Simulation summary

At the r2SCAN+U level, trigonal CoBiTeO6 (P-31c) shows a S_vib at 50 K of 13.5 J/(mol K), a S_vib at 100 K of 44.1 J/(mol K), a S_vib at 200 K of 108.9 J/(mol K), a S_vib at 298 K of 167.4 J/(mol K), a S_vib at 600 K of 298.8 J/(mol K) and a S_vib at 1000 K of 406.8 J/(mol K).
According to DFT (r2SCAN), orthorhombic PdBaO2 (Cmcm) has a S_vib at 50 K of 12.0 J/(mol K), a S_vib at 100 K of 36.0 J/(mol K), a S_vib at 200 K of 76.8 J/(mol K), a S_vib at 298 K of 108.0 J/(mol K), a S_vib at 600 K of 171.2 J/(mol K) and a S_vib at 1000 K of 220.8 J/(mol K).